| crystal | space group | system | functional | result |
|---|---|---|---|---|
| TiFeIrAl | F-43m | Ge_Al center | HSE06 | (0/+1) defect level above the top of the valence band 0.76 eV; donor ionization energy (0/+1) 0.86 eV |
| MgP2 | P43212 | H_i center | r2SCAN with HSE06 band edges | (−1/+1) defect level above the top of the valence band 1.27 eV; (−1/+1) defect level below the bottom of the conduction band 0.89 eV |